DFT results

Task: estimate the r2SCAN+D4 result for Ge₄TeS₃ (space group P1̄, #2).
Answer: E_exf per unit area 24.7 meV Å⁻², monolayer ionization potential 5.047 eV, total magnetic moment per area of an isolated single layer 0 μB per nm², theoretical minimum vertical gap of the isolated monolayer minus its band gap 0.06 eV and theoretical band gap increase from bulk to freestanding monolayer 0.58 eV

Q: What does r2SCAN+rVV10 give for Mn₂NbS₆ (space group C2/m, #12)?
A: The E_exf per unit area is 21.5 meV Å⁻² and the non-dispersion part of the exfoliation energy is 3.81 meV Å⁻².